DFT results

rhombohedral InRhO$_{2}$(OH)$_{2}$ (space group R3m, rhombohedral) was studied in DFT (r2SCAN), where its unit-cell volume (hexagonal axes, Z = 3) equals 242.9 Å³.
Mg3CdO4 (space group Pmm2) was studied in DFT (r2SCAN), where its unit cell volume equals 97.84 Å³ and its number of formula units Z equals 1.